At the r²SCAN level, CaIn2Sn (P4/mmm, no. 123) shows a total magnetic moment per formula unit of 0.00 μB.
According to r2SCAN+rVV10, PdSe2Cl6 (C2/c, no. 15) has a total magnetic moment per formula unit of 0.00 μB.
According to r²SCAN, BaRh5P3 (P4/nmm) has a total magnetic moment per formula unit of 0.00 μB.
According to r²SCAN, CoNb3S6 (P6322) has a total magnetic moment per formula unit of 2.41 μB.
According to r²SCAN, Hf2TiVO8 (Pmmm, no. 47) (remark: another spin order may be lower) has a total magnetic moment per formula unit of 1.00 μB.
According to GGA-PBEsol, Sr2CuCrO4 (P4/mmm) (remark: not the ground state) has a total magnetic moment per formula unit of 3.70 μB.
At the r²SCAN level, SrRh2Se4 (P2/c, no. 13) shows a total magnetic moment per formula unit of 0.00 μB.
At the r²SCAN level, Cs2BaZn4Ga4Sb8O32 (P2, no. 3) shows a total magnetic moment per formula unit of 0.00 μB.
At the HSE06+D3(BJ) level, SnVS4 (R3m, no. 160) (remark: another spin order may be lower) shows a total magnetic moment per formula unit of 1.04 μB.
At the LDA level, RuF2Cl2 (Cmmm) (remark: not the ground state) shows a total magnetic moment per formula unit of 1.83 μB.
According to HSE, HgCd(CO3)2 (R-3, no. 148) has a total magnetic moment per formula unit of 0.00 μB.
According to GGA-PBEsol, ilmenite-type manganese metastannate (R-3, no. 148) (remark: not the ground state) has a total magnetic moment per formula unit of 5.00 μB.